{"compound": "Pb4Si4Ge3C5", "space_group": "Imm2", "method": "SCAN", "remark": "doubtful: it includes the strain energy of another functional's geometry", "energy of mixing from PbSiGe2 and PbSiC2 in the Amm2 structure [meV/atom]": 70.66}